monoclinic Si5GeN8 in Cc | DFT-r2SCAN | volume of the conventional unit cell 600.8 Å³ | number of formula units Z 4 | volume per atom 10.73 Å³
Na3AlP2 in Ibam | DFT-r2SCAN | unit cell volume (24 atoms) 535.2 Å³